DFT results

Ni5Pt6Al (space group C2/m) / r2SCAN + SOC / magnetocrystalline anisotropy constant: 0.85 MJ/m³ / magnetocrystalline anisotropy energy: 0.17 meV per magnetic atom / magnetocrystalline anisotropy field μ₀H_A: 4.8 T / magnetic hardness parameter κ: 2.33 / upper limit of the energy product: 39 kJ/m³ / spin magnetization μ₀M: 0.44 T
ZnGa2Al (space group P4/mmm) / r2SCAN meta-GGA / worst-axis ρ<sub>0λ</sub>: 6.85 ×10⁻¹⁶ Ω m²
monoclinic ScAu<sub>4</sub>In (space group C2/m, monoclinic) / r2SCAN meta-GGA / elastic constant C<sub>46</sub>: -2.2 GPa
ScTiAl6 (space group P-6m2) / r2SCAN meta-GGA / absolute value of eQV_zz/h at the titanium nucleus: 5.96 MHz / position of the highest-frequency peak in the titanium NQR spectrum: 1.28 MHz
In2Ga2P2AsSb (space group C2), 1 + 1 superlattice / N12-SX / computed band gap: 1.10 eV
CdAu2F8 (space group P4/mcc) / r2SCAN meta-GGA / rms atomic displacement of cadmium per Cartesian direction at 0 K: 0.039 angstrom / rms atomic displacement of gold per Cartesian direction at 0 K: 0.034 angstrom / rms atomic displacement of fluorine per Cartesian direction at 0 K: 0.067 angstrom
monoclinic CaLaFeCrO<sub>6</sub> (space group Pc, monoclinic) / r2SCAN+U and HSE06 (remark: signs depend on the cell's orientation) / piezoelectric stress constant (e<sub>31</sub>): 0.16 C m⁻² / piezoelectric stress constant (e<sub>32</sub>): 0.15 C m⁻² / piezoelectric stress constant (e<sub>33</sub>): -0.70 C m⁻² / piezoelectric stress constant (e<sub>35</sub>): -0.18 C m⁻²
orthorhombic Ba<sub>2</sub>Pd (space group Pnma, orthorhombic) / r2SCAN+rVV10 / ρ: 5.78 g/cc / energy relative to competing phases: 54 meV per atom / cohesive energy per atom: 3.33 eV/atom / total density of states (TDOS) at E<sub>F</sub>: 0.80 per eV per atom
amorphous Bi<sub>12.8</sub>Al<sub>7</sub>Te<sub>16.8</sub>O<sub>63.4</sub> / r2SCAN+rVV10 (remark: a learned potential made the glass; this method failed its lab check; its conductivities tend to be low) / thermal conductivity (Allen-Feldman, 600 K): 0.539 W/(m K)
monoclinic RbC<sub>2</sub>N<sub>2</sub>Br (space group C2/m, monoclinic) / DFT (PBEsol) / frequency of the lowest Γ-point optical mode (negative values denote imaginary frequencies): -95.71 cm^-1 / average high-frequency dielectric constant: 2.266 / directionally averaged long-wavelength refractive index: 1.505
tetragonal Sr<sub>3</sub>Pd<sub>2</sub> (space group P4/mbm, tetragonal) / r2SCAN meta-GGA / worst-axis ρ<sub>0λ</sub>: 79.8 ×10⁻¹⁶ Ω m²
tetragonal TaVWCrAgAl (space group P4mm, tetragonal) / r2SCAN meta-GGA / formation energy per atom: -0.11 eV/atom
CuSbSeTe (space group R-3m) / DFT-LDA (remark: doubtful: it includes the strain energy of another functional's geometry) / formation energy per atom: -0.02 eV/atom
monoclinic AgMn(SeO<sub>4</sub>)<sub>2</sub> (space group C2/m, monoclinic) / r2SCAN meta-GGA (remark: has imaginary modes; may be too low, without LO-TO splitting) / highest phonon frequency ω<sub>max</sub>: 939 cm^-1
Pm-3n W(100) on I4/mmm HfH2(101) / r2SCAN+rVV10 / separation work: 3.82 J m⁻² / shortest interfacial contact distance: 1.90 angstrom / work function of W minus that of HfH<sub>2</sub>: 1.32 eV
tetragonal Fr<sub>5</sub>CuO<sub>2</sub>Te (space group P4/mmm, tetragonal) / r2SCAN+rVV10 / Cu 3d PDOS per atom integrated over occupied states: 9.5 / VBM-referenced center of mass of the occupied Cu 3d partial DOS: -2.00 eV / O 2p PDOS per atom integrated over occupied states: 5.3 / VBM-referenced center of mass of the occupied O 2p partial DOS: -2.22 eV / Te 5s PDOS per atom integrated over occupied states: 1.9 / VBM-referenced center of mass of the occupied Te 5s partial DOS: -10.34 eV
Na2MgB4N4H20 (space group I41/a) / r2SCAN meta-GGA / shortest N–H distance: 1.02 angstrom / shortest B–H distance: 1.23 angstrom / shortest Mg–N distance: 2.08 angstrom / shortest Na–H distance: 2.30 angstrom
orthorhombic TiRh<sub>5</sub> (space group Cmmm, orthorhombic), ε = +2% along [001], all other strain components zero / HSE06 hybrid DFT / computed band gap: 0.00 eV
rhombohedral ordered Mg<sub>0.4</sub>Zn<sub>0.6</sub>S<sub>0.2</sub>Te<sub>0.8</sub> (space group R3m, rhombohedral), (11-20) plane strained biaxially by +1% / r2SCAN meta-GGA / frequency of the lowest Γ-point optical mode (negative values denote imaginary frequencies): 30.56 cm^-1 / average high-frequency dielectric constant: 6.365 / directionally averaged long-wavelength refractive index: 2.523
HfSiO4 (space group I41/amd), La on Hf's site next to La on Hf's site / HSE06 hybrid DFT / total spin moment for q = +1: 3 Bohr magnetons / total spin moment for q = 0: 2 Bohr magnetons / total spin moment for q = -1: 1 Bohr magnetons / total spin moment for q = -2: 0 Bohr magnetons
orthorhombic Co<sub>2</sub>Ni (space group Cmcm, orthorhombic) / r2SCAN meta-GGA / elastic constant C<sub>11</sub>: 384 GPa / elastic constant C<sub>12</sub>: 169 GPa / elastic constant C<sub>13</sub>: 122 GPa / elastic constant C<sub>22</sub>: 358 GPa / elastic constant C<sub>23</sub>: 147 GPa / elastic constant C<sub>33</sub>: 425 GPa
Ti3N (space group P6322), (10-10) surface / r2SCAN meta-GGA / surface energy σ: 2.39 J m⁻²
amorphous Zn<sub>33.4</sub>W<sub>6.4</sub>In<sub>3</sub>O<sub>57.2</sub> / r2SCAN+rVV10 (remark: a learned potential made the glass) / Cahill–Pohl κ<sub>min</sub> at 300 K: 0.86 W/(m K) / Cahill–Pohl κ<sub>min</sub> in the high-temperature limit: 0.94 W/(m K) / P-wave velocity V<sub>P</sub>: 4.56 km/s / transverse sound speed c<sub>T</sub>: 2.23 km/s
tetragonal MgGa<sub>2</sub>GeN<sub>4</sub> (space group I-42m, tetragonal), (112)-oriented surface / r2SCAN meta-GGA (remark: may be polar) / surface energy σ: 2.61 J m⁻²
R-3m CuAlO2(01-12) on I-42d AgGaS2(101) / r2SCAN+rVV10 / separation work: 0.963 J m⁻² / shortest interfacial contact distance: 1.96 angstrom / interface dipole: -0.916 eV
rhombohedral Ba<sub>4</sub>IrO<sub>6</sub> (space group R-3c, rhombohedral), (10-11)-oriented surface, terminated by half a plane of O, with half a plane of Ir, half a plane of O and Ba beneath / r2SCAN meta-GGA / Ir magnetic moment (topmost sites, within atomic spheres): 0.69 Bohr magnetons
LaPdScSe3 (space group P21/m) / r2SCAN meta-GGA / average Bader charge of La: 1.78 e / average Bader charge of Pd: -0.26 e / average Bader charge of Sc: 1.76 e / average Bader charge of Se: -1.09 e
monoclinic CaPt<sub>8</sub>P<sub>2</sub> (space group C2/m, monoclinic) / r2SCAN meta-GGA / worst-axis ρ<sub>0λ</sub>: 24.5 ×10⁻¹⁶ Ω m²
TiAl3-type Pd<sub>3</sub>In (space group I4/mmm, tetragonal), under uniaxial strain of +0.75% in the [110] direction / HSE06 hybrid DFT / frequency of the lowest Γ-point optical mode (negative values denote imaginary frequencies): 132.8 cm^-1
tetragonal Nb<sub>2</sub>S (space group P4/nmm, tetragonal) / r2SCAN+rVV10 / plasma frequency: 3.66 eV / rms Fermi velocity ⟨v_F²⟩^(1/2): 3.80 ×10⁵ m/s / electrical resistivity times electron MFP: 15.7 ×10⁻¹⁶ Ω m² / min. plasma freq.: 2.24 eV / max. plasma freq.: 4.20 eV / product of resistivity and electron mean free path along the most favourable axis: 12.0 ×10⁻¹⁶ Ω m²
trigonal Sr<sub>3</sub>AlV<sub>2</sub>O<sub>9</sub> (space group P-3m1, trigonal) / r2SCAN+U / L* (CIELAB colour): 53 / color coordinate a*: -2 / CIELAB b*: -9 / chroma (C*<sub>ab</sub>): 9
orthorhombic Ba<sub>2</sub>GaTiS<sub>5</sub> (space group Cmc2<sub>1</sub>, orthorhombic) / r2SCAN+rVV10 shifted to the HSE06 gap / computed absorption threshold measured from the band-gap energy: 0.45 eV / direct optical absorption onset E<sub>onset</sub> at 10 μm⁻¹: 4.02 eV / α at 589 nm (direct transitions only): 0.00 per μm / theoretical maximum power conversion efficiency of a 0.5 μm thick solar cell from direct absorption: 10.6 %